Simulation summary

[DFT (PBE)] Li1 Os1 Si1 Ti1 (space group No. 216): calculated E_gap = 0.00 eV